With DFT (r2SCAN), we obtain for ZnNi2 [P-3m1] an interband ε2 at 3 eV of 8.5 and an interband ε2 at 5 eV of 7.5.
With DFT (r2SCAN), we obtain for Sn3Rh4MgSr2 [P-4m2] an interband ε2 at 0.5 eV of 65, an interband ε2 at 0.75 eV of 46, an interband ε2 at 1 eV of 35, an interband ε2 at 1.25 eV of 27, an interband ε2 at 1.5 eV of 19 and an interband ε2 at 2 eV of 15.
Calculations on HfZr5N4 [C2/m] with DFT (r2SCAN) yield an interband ε2 at 0.5 eV of 44, an interband ε2 at 0.75 eV of 33, an interband ε2 at 1 eV of 33, an interband ε2 at 1.25 eV of 23, an interband ε2 at 1.5 eV of 23 and an interband ε2 at 2 eV of 20.
With DFT (r2SCAN), we obtain for Cu3Fe [R-3m] an interband ε2 at 0.5 eV of 53, an interband ε2 at 0.75 eV of 30, an interband ε2 at 1 eV of 27, an interband ε2 at 1.25 eV of 23, an interband ε2 at 1.5 eV of 14 and an interband ε2 at 2 eV of 12.
Calculations on RuMo4V5 [P4/mmm] with DFT (r2SCAN) yield an interband ε2 at 3 eV of 26 and an interband ε2 at 5 eV of 15.
Calculations on CdPd5P [P4/mmm] with DFT (r2SCAN) yield an interband ε2 at 3 eV of 11 and an interband ε2 at 5 eV of 4.2.
Calculations on Zr2Ni6Zn [P-3m1] with DFT (r2SCAN) yield an interband ε2 at 3 eV of 15 and an interband ε2 at 5 eV of 7.4.
With DFT (r2SCAN), we obtain for Ga9Sc2Y [P4/mmm] an interband ε2 at 3 eV of 14 and an interband ε2 at 5 eV of 8.8.
Calculations on Cr2MnSi [Immm] with DFT (r2SCAN) yield an interband ε2 at 3 eV of 26 and an interband ε2 at 5 eV of 11.
Calculations on Ag5MgBa6 [Cmmm] with DFT (r2SCAN) yield an interband ε2 at 3 eV of 8.1 and an interband ε2 at 5 eV of 3.9.
Calculations on CaCo3Ga2 [P6/mmm] with DFT (r2SCAN) yield an interband ε2 at 0.5 eV of 42, an interband ε2 at 0.75 eV of 44, an interband ε2 at 1 eV of 38, an interband ε2 at 1.25 eV of 28, an interband ε2 at 1.5 eV of 25 and an interband ε2 at 2 eV of 18.
With DFT (r2SCAN), we obtain for Al7Ag2YLa2 [R-3m] an interband ε2 at 0.5 eV of 45, an interband ε2 at 0.75 eV of 39, an interband ε2 at 1 eV of 36, an interband ε2 at 1.25 eV of 38, an interband ε2 at 1.5 eV of 32 and an interband ε2 at 2 eV of 33.
With DFT (r2SCAN), we obtain for PrRhSn [P-62m] an interband ε2 at 0.5 eV of 43, an interband ε2 at 0.75 eV of 27, an interband ε2 at 1 eV of 22, an interband ε2 at 1.25 eV of 22, an interband ε2 at 1.5 eV of 20 and an interband ε2 at 2 eV of 20.
Calculations on SrLa5In6 [Immm] with DFT (r2SCAN) yield an interband ε2 at 3 eV of 8.6 and an interband ε2 at 5 eV of 4.7.
Calculations on RuMnY2Si2 [P-4m2] with DFT (r2SCAN) yield an interband ε2 at 0.5 eV of 31, an interband ε2 at 0.75 eV of 26, an interband ε2 at 1 eV of 25, an interband ε2 at 1.25 eV of 26, an interband ε2 at 1.5 eV of 24 and an interband ε2 at 2 eV of 16.
With DFT (r2SCAN), we obtain for Ga2PtLaGe [I4mm] an interband ε2 at 0.5 eV of 25, an interband ε2 at 0.75 eV of 43, an interband ε2 at 1 eV of 45, an interband ε2 at 1.25 eV of 24, an interband ε2 at 1.5 eV of 26 and an interband ε2 at 2 eV of 24.
Calculations on Ta2HfB6 [P6/mmm] with DFT (r2SCAN) yield an interband ε2 at 0.5 eV of 66, an interband ε2 at 0.75 eV of 37, an interband ε2 at 1 eV of 26, an interband ε2 at 1.25 eV of 20, an interband ε2 at 1.5 eV of 18 and an interband ε2 at 2 eV of 14.
With DFT (r2SCAN), we obtain for Zr5BSb3 [P63/mcm] an interband ε2 at 3 eV of 14 and an interband ε2 at 5 eV of 12.
Calculations on Al9Rh2Ba [P6/mmm] with DFT (r2SCAN) yield an interband ε2 at 0.5 eV of 7.3, an interband ε2 at 0.75 eV of 7.9, an interband ε2 at 1 eV of 15, an interband ε2 at 1.25 eV of 16, an interband ε2 at 1.5 eV of 20 and an interband ε2 at 2 eV of 39.
With DFT (r2SCAN), we obtain for Sc2RhIr [Fm-3m] an interband ε2 at 3 eV of 6.8 and an interband ε2 at 5 eV of 17.
With DFT (r2SCAN), we obtain for GaRu2La5 [I4/mcm] an interband ε2 at 0.5 eV of 56, an interband ε2 at 0.75 eV of 60, an interband ε2 at 1 eV of 51, an interband ε2 at 1.25 eV of 40, an interband ε2 at 1.5 eV of 34 and an interband ε2 at 2 eV of 26.
Calculations on LaIr [P63/mmc] with DFT (r2SCAN) yield an interband ε2 at 0.5 eV of 46, an interband ε2 at 0.75 eV of 43, an interband ε2 at 1 eV of 24, an interband ε2 at 1.25 eV of 18, an interband ε2 at 1.5 eV of 11 and an interband ε2 at 2 eV of 11.
With DFT (r2SCAN), we obtain for ordered W0.5Mo0.5Ni3 [Pmm2] an interband ε2 at 3 eV of 28 and an interband ε2 at 5 eV of 9.3.
Calculations on NiYP [P-6m2] with DFT (r2SCAN) yield an interband ε2 at 0.5 eV of 30, an interband ε2 at 0.75 eV of 4.6, an interband ε2 at 1 eV of 14, an interband ε2 at 1.25 eV of 16, an interband ε2 at 1.5 eV of 16 and an interband ε2 at 2 eV of 10.